Simulation summary

According to r²SCAN+U, suzukiite (BaVSi₂O₇) has an incompressibility of 101 GPa. According to rVV10, a nanosheet of Cd1 Cl6 V2 in C2/m (1 layer) (remark: not the ground state) has a cleavage energy of 0.3 J/m2. According to r²SCAN+rVV10, 1L Bi₂Te₃ on a Ni(100) electrode (remark: the sheet didn't stay whole) has an unrelaxed work of separation W_sep of 2.65 J/m2, a vertical distance between the monolayer and the surface of 1.97 Å, a contact work function of 5.06 eV and a vacuum level with the sheet relative to that without it of -0.509 eV. According to r²SCAN, Hf5 Sc1 Zr6 in Cmmm has a plasma energy of 4.27 eV, a root-mean-square Fermi velocity of 3.36 ×10⁵ m/s, a resistivity–mean free path product (ρλ) of 9.91 ×10⁻¹⁶ Ω m², a lowest plasma frequency ω_p of 4.22 eV, a largest principal plasma frequency of 4.35 eV and a ρ × λ (best axis) of 9.46 ×10⁻¹⁶ Ω m². According to r²SCAN, Zn2PN3 in Cmc21 has a thermal expansion contribution to the band gap temperature coefficient at 300 K of -0.10 meV/K, a ΔE_g from zero-point lattice expansion of -58 meV and a lattice-expansion term of the band-gap renormalisation at 300 K of -73 meV. At the r²SCAN level, CaAl4 in I4/mmm shows an ω_p (E ∥ a) of 5.3 eV and an ω_p (E ∥ c) of 2.9 eV. At the r²SCAN+rVV10 with HSE06 band edges level, the cubic Pt(111)/SiO₂(101) (I-42d) contact (remark: this method failed a lab check: a barrier's change between two metals on one substrate) shows an electron Schottky barrier of 3.99 eV and a hole Schottky barrier of 3.84 eV. Experimentally, Pt on SiO2 (amorphous) has a Schottky barrier for electrons of 4.3 eV (film, internal photoemission). According to r²SCAN, In1 P1 Si4 in C2 has a net magnetization of 0.0 μB/atom.